Formula, Space group, Case, Functional, Remark, Result
zinc-blende CdS, F-43m, interstitial Cr, HSE06, further charges may be stable, zero-phonon line for hole capture in charge state +1 1.10 eV; Franck–Condon shift for hole capture at charge +1 0.54 eV; average phonon energy for hole capture in charge state +1 30 meV; lower limit of the Huang-Rhys parameter for hole capture at q = +1 17.8; classical hole capture barrier from the configuration coordinate diagram (initial charge +1) 0.15 eV; luminescence peak if a centre of charge +1 captures a hole radiatively 0.56 eV
HfMoPtZr, "P4mm, tetragonal", -, r²SCAN, -, ε_1 at 633 nm 2.5; imaginary part of the dielectric function at 633 nm 24
ramsdellite-type titanium dioxide, -, +2.4% uniaxial strain parallel to [001], r²SCAN, -, strain energy per atom 1.580 meV atom⁻¹; uniaxial tensile stress (negative in compression) 1.894 GPa
Hf3PtS7Se, "P3m1, trigonal", -, r2SCAN+D3(BJ), -, crystallographic density D_x 6.623 g/cm^3; average nearest-neighbour interatomic distance 2.507 Å; a 3.613 Å; unit-cell parameter c 22.93 Å; mean distance d_avg of the 6 nearest atoms from the Pt site 2.402 Å
Sr2CuTeO6 (strontium copper tellurate), "I4/m, tetragonal", 300 K, r²SCAN, -, phononic part of the thermal conductivity 2.7 W/(m K); k_L (no isotope scattering) 2.7 W/(m K); lattice contribution to the thermal conductivity with 100 nm grains 2.2 W/(m K); lattice component of thermal diffusivity 1.0 mm²/s; C_V per unit volume 2.65 MJ/(m³ K); heat-capacity-weighted anharmonic linewidth-to-frequency ratio in percent 4.3
Co2Si2U, "I4/mmm, tetragonal", -, r²SCAN, -, elastic stiffness constant C11 262 GPa; elastic stiffness constant C12 98.8 GPa; elastic stiffness constant C13 93.8 GPa; elastic stiffness constant C33 290 GPa; elastic stiffness constant C44 102 GPa; elastic stiffness constant C66 104 GPa
Se4Sn5, "P21/c, monoclinic", -, r2SCAN+rVV10, -, elastic stiffness constant C46 4.7 GPa
InLaOY2, "P4/mmm, tetragonal", -, r2SCAN+D3(BJ)-ATM, -, volume 23.2 Å3/atom
O12S3ZnZr, "R3c, rhombohedral", conduction electrons, r2SCAN + SOC, "The electrons are so heavy that they may hop rather than move in bands, which the calculation assumes", largest ratio of power factor to scattering time at room temperature 6.9 ×10¹⁰ W/(m K² s); largest ratio of power factor to scattering time at 600 K 5.8 ×10¹⁰ W/(m K² s); largest ratio of power factor to scattering time at 900 K 5.1 ×10¹⁰ W/(m K² s)
Br3CaIK2, "Cm, monoclinic", "ε = +3% along [010], all other strain components zero", PBEsol, -, lowest optical phonon frequency at Γ (imaginary shown as negative) 39.42 cm-1; ⟨ε_∞⟩ 3.105; directionally averaged long-wavelength refractive index 1.762
La2AlN3, C2/c, -, r²SCAN, -, F_vib including zero-point energy at 50 K 60 meV atom⁻¹; F_vib including zero-point energy at 100 K 58 meV atom⁻¹; F_vib including zero-point energy at 200 K 47 meV atom⁻¹; F_vib including zero-point energy at 298 K 28 meV atom⁻¹; F_vib including zero-point energy at 600 K -68 meV atom⁻¹; F_vib including zero-point energy at 1000 K -252 meV atom⁻¹
Sr2NI (strontium nitride iodide), "R-3m, rhombohedral", mobile holes (h⁺), r2SCAN + SOC, "The holes are so heavy that they may hop rather than move in bands, which the calculation assumes", largest ratio of power factor to scattering time at room temperature 16 ×10¹⁰ W/(m K² s); largest ratio of power factor to scattering time at 600 K 22 ×10¹⁰ W/(m K² s); largest ratio of power factor to scattering time at 900 K 25 ×10¹⁰ W/(m K² s)
AsGe2NaO6, "C2/c, monoclinic", -, r²SCAN, -, Ge–O nearest-neighbor distance 1.72 Å; As–O nearest-neighbor distance 1.82 Å; Na–O nearest-neighbor distance 2.24 Å
C5H7Cl2N5O, "Pnma, orthorhombic", -, r2SCAN+rVV10, -, zz component of the O electric-field-gradient tensor in its principal axis system -15.0 ×10²¹ V/m²; asymmetry parameter of the electric field gradient at O 0.23; modulus of the oxygen nuclear quadrupole coupling e²Qq/h 9.26 MHz; highest nuclear quadrupole resonance frequency of oxygen 2.75 MHz
Ba2Nb5O9, "P4/mmm, tetragonal", "+3% biaxial strain parallel to (001), zero out-of-plane strain", PBEsol, -, DOS near E_F (about ±0.4 eV) 0.219 states/eV per atom; strain energy per atom 34.34 meV atom⁻¹; avg. in-plane stress (+ = tension) 12.90 GPa
Ag2Se2Sr, "P-3m1, trigonal", -, HSE06 + SOC, -, Seebeck coefficient S_a of the undoped material at 900 K -570 μV K⁻¹; undoped c-axis Seebeck coefficient at 900 K -501 μV K⁻¹
AlPdRuSc, "F-43m, cubic", -, r²SCAN, -, bulk modulus 167 GPa
Cu2Pd2Sn, "I4mm, tetragonal", -, HSE06, -, enthalpy of formation -0.29 eV per atom
N3NbSr2, "C2/c, monoclinic", -, r²SCAN, -, zz component of the Sr electric-field-gradient tensor in its principal axis system -8.84 ×10²¹ V/m²; asymmetry parameter of the electric field gradient at Sr 0.62; modulus of the strontium nuclear quadrupole coupling e²Qq/h 65.2 MHz; highest nuclear quadrupole resonance frequency of strontium 10.5 MHz; zz component of the Nb electric-field-gradient tensor in its principal axis system 9.36 ×10²¹ V/m²; asymmetry parameter of the electric field gradient at Nb 0.05
Ca2O4Ti, "Pnma, orthorhombic", "F incorporated on the O sublattice (F_O), 8d site (0.16, 0.54, 0.28)", r2SCAN with HSE06 band edges, -, luminescence band width at room temperature for capture of a hole by the defect with charge 0 0.75 eV
AlN (aluminum nitride), -, complex of Sc incorporated on the Al sublattice and a N-site vacancy (Sc_Al–V_N), r²SCAN, -, association energy (positive = bound) for (Sc_Al-V_N)^{3+} formed from Sc_Al^{0} + V_N^{3+} 0.34 eV; association energy (positive = bound) for (Sc_Al-V_N)^{2+} formed from Sc_Al^{0} + V_N^{2+} 0.55 eV; association energy (positive = bound) for (Sc_Al-V_N)^{+} formed from Sc_Al^{0} + V_N^{+} 0.46 eV; association energy (positive = bound) for (Sc_Al-V_N)^{0} formed from Sc_Al^{0} + V_N^{0} 1.03 eV; association energy (positive = bound) for (Sc_Al-V_N)^{-} formed from Sc_Al^{0} + V_N^{-} 1.70 eV; association energy (positive = bound) for (Sc_Al-V_N)^{2-} formed from Sc_Al^{0} + V_N^{2-} 1.76 eV
Ca4Al2(CO3)(OH)12·5H2O, P1, -, r2SCAN+rVV10, -, average net Bader charge per Ca atom 1.63 e; average net Bader charge per Al atom 2.60 e; average net Bader charge per H atom 0.60 e; average net Bader charge per C atom 2.34 e; average net Bader charge per O atom -1.37 e
SbSe3Y, "P21/m, monoclinic", 600 K, r2SCAN+rVV10, -, "single-grain lattice thermal conductivity κ_l (a axis, 100 nm grain) 1.2 W/(m K); b-axis lattice thermal conductivity of a single 100 nm grain 2.2 W/(m K); lattice thermal conductivity κ_L of an individual 100 nm crystallite along the c axis 0.31 W/(m K)"
Bi2Ca2S3Te2, "P-3m1, trigonal", -, r2SCAN+rVV10, -, bulk modulus 37 GPa